Zr2SSe3 (P3m1, trigonal) by SevenNet-l3i5+D3(BJ) (machine-learned potential) -> volume of the unit cell (6 atoms) 144.1 Å³
PtPdGeSi (Pm) by PET-OMat-S (machine-learned potential) -> unit-cell volume (Z = 2) 128.1 Å³
Pd3Sn4 (C2/m, monoclinic) by PET-OMAD-S (machine-learned potential) -> cell volume V (14 atoms) 290.1 Å³
Ti7SnH2 (Fm-3m, cubic) by r2SCAN meta-GGA -> cell volume V (40 atoms) 568.8 Å³, volume per atom 14.22 Å³
Ga4GeTe3 (Pm-3m, cubic) by r²SCAN+rVV10 -> volume of the unit cell (Z = 1) 187.0 Å³
K2Ag2SeTe (P-6m2, hexagonal) by PET-OMAD-S (machine-learned potential) -> unit cell volume (6 atoms) 173.4 Å³
Sr4N2HBr (R-3m, rhombohedral) by r2SCAN meta-GGA -> volume of the conventional unit cell (hexagonal axes) 531.4 Å³, number of atoms in the cell 24
Ga4Se3S (Cm, monoclinic) by rev-vdW-DF2 -> cell volume 385.6 Å³, number of formula units Z 2
C8H9NS (P-1, triclinic) by r²SCAN+D3(BJ) -> volume of the unit cell (Z = 2) 378.6 Å³
CuHgAlBr6 (P1, triclinic) by r²SCAN+D4 -> cell volume V 272.2 Å³, number of formula units Z 1
CrMn3S6 (R-3) by MACE-MPA-0 (machine-learned potential) -> cell volume V (hexagonal axes, Z = 3) 511.5 Å³
SiSn (P6_3mc, hexagonal) by r2SCAN meta-GGA -> cell volume V (8 atoms) 217.6 Å³
Sr4PI5 (C2/m) by r²SCAN+rVV10 -> unit cell volume 806.0 Å³, number of formula units Z 2, volume per atom 40.30 Å³
Sr3Mg3Sb4 (I-43d, cubic) by r2SCAN meta-GGA -> volume of the unit cell 1220 Å³, number of formula units Z 4
WMoCo6 (P4/mmm, tetragonal) by SevenNet-0 (machine-learned potential) -> unit cell volume 92.98 Å³, number of formula units Z 1, volume per atom 11.62 Å³
YRhC (P4_2/mmc, tetragonal) by HSE06 hybrid DFT -> volume of the conventional unit cell 98.85 Å³, number of formula units Z 2